DFT results

Within r2SCAN, trigonal BiSiTe3 (space group P-31m, No. 162) is found to have a hole Fröhlich polaron binding energy of 16 meV and a Fröhlich binding energy for electrons of 8 meV.

orthorhombic ZrScAgSe4 (space group Imma, No. 74) was studied in r2SCAN+rVV10 and r2SCAN, where its strongest IR peak position equals 116 cm-1, its intensity of the strongest IR band equals 978 km/mol, its total infrared absorption intensity equals 3461 km/mol and its largest ω_LO among the polar modes equals 288 cm-1.